DFT results

crystal	space group	theory	result
intermetallic MnZn	Pm-3m	PET-OMat-S (machine-learned potential)	unit cell volume (Z = 1) 27.22 Å³
ordered Ga0.8Al0.2P0.6Sb0.4	Cm	HSE06	conventional cell volume (20 atoms) 469.9 Å³
Pt2SmB2C	I4/mmm	r²SCAN	unit-cell volume 156.6 Å³; number of formula units Z 2; volume per atom 13.05 Å³
CrBe12	I4/mmm	r²SCAN	unit cell volume (Z = 2) 215.3 Å³
cesium cerium promethium sulfide (Cs4CePm3S8)	R-3m	r2SCAN+rVV10	conventional cell volume (hexagonal axes, 48 atoms) 1471 Å³; volume per atom 30.65 Å³
cesium hexafluorosilicate	Fm-3m	r²SCAN	volume of the unit cell (36 atoms) 701.3 Å³
Fe3ZnCa4Si8O24	P2	r²SCAN	volume of the conventional unit cell 448.0 Å³; number of atoms in the cell 40
Mg5Tl	R3	r²SCAN	volume of the unit cell (hexagonal axes) 1268 Å³; number of formula units Z 9
intermetallic CaMgAgGa	F-43m	PET-OMAD-S (machine-learned potential)	unit-cell volume 330.5 Å³; number of atoms in the cell 16
FrRb2VTe4	I-42m	HSE06	unit cell volume (16 atoms) 730.0 Å³
intermetallic Hf4Nb4Mo	I4/mmm	PBEsol	conventional cell volume (Z = 2) 339.4 Å³
barium strontium oxide (BaSr2O3)	P-3m1	SevenNet-l3i5 (machine-learned potential)	unit cell volume (Z = 1) 114.3 Å³